r2SCAN run on Pb2HgSnTe4 (P2/m) finished: cell volume V = 260.1 Å³, number of atoms in the cell = 8
r2SCAN run on RhPtAl2 (P4/mmm) finished: volume of the unit cell = 55.29 Å³, number of atoms in the cell = 4, volume per atom = 13.82 Å³